DFT results

When KNaLiSb (R3m) is calculated with PET-OMat-S (machine-learned potential), the unit cell volume (hexagonal axes, 12 atoms) is 401.7 Å³.
When orthorhombic CuTa2O6 (Pmmm) is calculated with r2SCAN, the cell volume V (36 atoms) is 425.2 Å³.
When Pd5Ni2Sb (I4/mmm) is calculated with r2SCAN (remark: doubtful), the unit cell volume is 233.5 Å³, the number of formula units Z is 2 and the volume per atom is 14.59 Å³.
We ran r2SCAN on Mo3N4 (P63/m) and found that its unit cell volume is 167.9 Å³ and its number of formula units Z is 2.
When cubic double perovskite Cs2KInCl6 is calculated with rev-vdW-DF2, the unit cell volume is 1299 Å³ and the number of formula units Z is 4.
When rutile germanium dioxide is calculated with PET-OMat-S+D3(BJ) (machine-learned potential), the unit-cell volume (Z = 2) is 57.55 Å³.
When TaVAu6 (Cmmm) is calculated with BEEF-vdW, the cell volume (Z = 2) is 287.3 Å³.
When FePt5 (P4/mmm) is calculated with PBEsol, the volume of the conventional unit cell (6 atoms) is 86.96 Å³.
We ran HSE06+D3(BJ) on PdSnTe4 (C2/m) and found that its cell volume V is 317.4 Å³, its number of atoms in the cell is 12 and its volume per atom is 26.45 Å³.
When Zr6GaZn (P-6m2) is calculated with PBEsol, the unit-cell volume is 159.1 Å³ and the number of atoms in the cell is 8.
We ran r²SCAN+U on KMn2Ti2O7 (Imm2) and found that its unit-cell volume (Z = 2) is 302.9 Å³.
When Ca2LuS3 (P-3m1) is calculated with r2SCAN, the volume of the unit cell is 129.1 Å³ and the number of formula units Z is 1.
We ran r2SCAN on Ca3C3Cl2 (Cmcm) and found that its unit cell volume (32 atoms) is 591.7 Å³ and its volume per atom is 18.49 Å³.
When Mg3RuO5 (C2/c) is calculated with r2SCAN, the unit cell volume is 365.8 Å³ and the number of atoms in the cell is 36.
We ran r²SCAN+rVV10 on GeSbTe (P3m1) and found that its cell volume is 172.4 Å³ and its number of atoms in the cell is 6.
When spinel nickel chromite (Fd-3m) is calculated with PBE+D3 (remark: D3 may have made this false), the cell volume (Z = 8) is 571.2 Å³ and the volume per atom is 10.20 Å³.
When chromium nitride (I4/mmm) is calculated with CHGNet 0.3.0 (machine-learned potential), the cell volume is 36.00 Å³ and the number of formula units Z is 2.
When C-type gadolinium oxide is calculated with r²SCAN+D4, the volume of the conventional unit cell (80 atoms) is 1251 Å³ and the volume per atom is 15.64 Å³.
We ran optB88-vdW on LuPt3Ge (P4mm) and found that its cell volume V (Z = 1) is 95.32 Å³ and its volume per atom is 19.06 Å³.
We ran r2SCAN on CuAg9 (P4/mmm) and found that its cell volume (10 atoms) is 167.1 Å³.
When Mg2IrSn (P63/mmc) is calculated with r2SCAN, the unit cell volume is 153.4 Å³ and the number of formula units Z is 2.
When AuGaZrO4 (P-1) is calculated with r2SCAN, the cell volume is 381.9 Å³, the number of atoms in the cell is 28 and the volume per atom is 13.64 Å³.
When Y2TaNbO8 (C2) is calculated with PW91, the cell volume (24 atoms) is 300.9 Å³ and the volume per atom is 12.54 Å³.
We ran HSE06 on InBiO4 (Cmcm) and found that its unit cell volume is 369.3 Å³ and its number of formula units Z is 4.